{"compound": "Li3BaSb2", "space_group": "C2/m", "method": "r2SCAN+rVV10", "ΔE(VB1–VB2) [eV]": 0.15}
{"compound": "MgZn2(AsO4)2", "space_group": "P21/c", "method": "DFT-r2SCAN", "ΔE(VB1–VB2) [eV]": 0.00}